r²SCAN+D3(BJ) predicts that an isolated sheet of Ni$_5$AlSe$_2$ in I4/mmm, No. 139 (layer count 3) (remark: doubtful) has a cleavage energy of 0.54 J/m².
rVV10 predicts that a sheet of NbSe5 in Cmcm (3 layers) has a cleavage energy of 0.36 J/m².
HSE06+D3 predicts that an isolated sheet of HfSn$_2$S$_3$Se$_3$ in R3, No. 146 (layer count 2) has a cleavage energy of 0.22 J/m².
r²SCAN+D3(BJ) gives an isolated sheet of AlB$_7$N$_4$P$_4$ in Cm, No. 8 (1 monolayer) (remark: doubtful) a cleavage energy of 0.45 J/m².
rVV10 predicts that an isolated sheet of TaMoS$_2$Te$_2$ in Pm, No. 6 (layer count 2) has a cleavage energy of 0.49 J/m².
rVV10 gives an isolated sheet of SnSe (tin(II) selenide) in P2$_1$/m, No. 11 (layer count 4) (remark: doubtful: the cells may differ in a second way, such as a distortion that only some of them made, so their differences needn't come from the stated change) a cleavage energy of 0.49 J/m².
rVV10 gives an isolated sheet of BiSb$_2$GaTe$_6$ in P1, No. 1 (1 monolayer) a cleavage energy of 0.43 J/m².
r²SCAN+D3(BJ)+SOC predicts that an isolated sheet of Sn$_4$PtS$_9$Se in Cm, No. 8 (layer count 2) has a cleavage energy of 0.32 J/m².
r²SCAN+D3(BJ) gives a sheet of TaMoSe4 in Cm (1 layer) a cleavage energy of 0.47 J/m².
r²SCAN+D3(BJ) gives an isolated sheet of Zr$_2$SeTe$_3$ in Pm, No. 6 (layer count 2) a cleavage energy of 0.37 J/m².
rVV10 gives an isolated sheet of ScIBr in P2$_1$/m, No. 11 (layer count 2) a cleavage energy of 0.30 J/m².
rVV10 predicts that a sheet of Hf3Zr2SSe9 in Cm (1 layer) has a cleavage energy of 0.39 J/m².
r²SCAN+D3(BJ) gives an isolated sheet of ZrTeHI in R3m, No. 160 (1 monolayer) a cleavage energy of 0.38 J/m².
optPBE-vdW gives an isolated sheet of TiSn$_2$TaS$_8$ in P2/m, No. 10 (1 monolayer) a cleavage energy of 0.32 J/m².
rVV10 gives an isolated sheet of SrBiSe$_2$F in P4/nmm, No. 129 (1 monolayer) a cleavage energy of 0.61 J/m².
r²SCAN+D3(BJ) gives an isolated sheet of Mo$_2$VS$_3$Se$_3$ in Cm, No. 8 (1 monolayer) a cleavage energy of 0.47 J/m².
r²SCAN+D3(BJ) predicts that an isolated sheet of HfSTe in P3m1, No. 156 (layer count 2) has a cleavage energy of 0.35 J/m².
DFT-LDA gives a sheet of GeS in P3m1 (3 layers) a cleavage energy of 0.31 J/m².
r²SCAN+D3(BJ) predicts that an isolated sheet of TaPdNiTe$_3$ in P2$_1$/m, No. 11 (1 monolayer) has a cleavage energy of 0.45 J/m².
r²SCAN+D3(BJ) gives an isolated sheet of InBi$_2$Te$_4$ in R$\bar{3}$m, No. 166 (1 monolayer) a cleavage energy of 0.35 J/m².
r²SCAN+D3(BJ) predicts that a sheet of TeSe2 in C2/m (1 layer) has a cleavage energy of 0.33 J/m².
rev-vdW-DF2 predicts that an isolated sheet of CuBr$_2$ (cupric bromide) in C2/m, No. 12 (layer count 2) has a cleavage energy of 0.26 J/m².
r²SCAN+D3(BJ) gives a sheet of Hf3Ti2S5Se5 in Cm (1 layer) a cleavage energy of 0.34 J/m².
r²SCAN+D3(BJ)-ATM+SOC gives an isolated sheet of In$_2$SeS in P6$_3$mc, No. 186 (layer count 2) a cleavage energy of 0.22 J/m².
r²SCAN+D3(BJ) gives an isolated sheet of LaFI$_2$ in P6$_3$/mmc, No. 194 (1 monolayer) a cleavage energy of 0.20 J/m².
r²SCAN+D3(BJ) predicts that a sheet of WMoSe2Te2 in C2/m (2 layers) has a cleavage energy of 0.48 J/m².
rVV10 gives an isolated sheet of In$_2$GaTeSe$_2$ in Cm, No. 8 (1 monolayer) a cleavage energy of 0.33 J/m².
r²SCAN+D3(BJ) predicts that an isolated sheet of GaSF in P3m1, No. 156 (1 monolayer) has a cleavage energy of 0.47 J/m².
rev-vdW-DF2 gives a sheet of TaV3Te8 in R-3m (1 layer) (remark: doubtful: the cells may differ in a second way, such as a distortion that only some of them made, so their differences needn't come from the stated change) a cleavage energy of 0.38 J/m².
PET-OMat-S+D3(BJ) (machine-learned potential) predicts that an isolated sheet of Hf$_3$TiS$_6$Se$_2$ in Cm, No. 8 (1 monolayer) has a cleavage energy of 0.41 J/m².
r²SCAN+rVV10 predicts that an isolated sheet of Ge$_3$S$_2$I$_2$ in C2/m, No. 12 (layer count 2) has a cleavage energy of 0.30 J/m².
r²SCAN+D3(BJ)+SOC predicts that a sheet of Sn2PtS6 in C2/m (1 layer) has a cleavage energy of 0.32 J/m².